Simulation summary

Calculations on 1T-SnS2 (carriers: electrons) with a model fitted to full electron-phonon transport (PBEsol, on bands fitted to HSE06's) (remark: not converged) yield a peak directionally averaged thermoelectric power factor for electrons, predicted by a model fit to full matrix elements of 15 μW/(cm K²).
Calculations on I-Cu2WS4 with a model fitted to full electron-phonon transport (PBEsol, on bands fitted to HSE06's, with spin-orbit coupling) yield a peak directionally averaged thermoelectric power factor for electrons, predicted by a model fit to full matrix elements of 12 μW/(cm K²).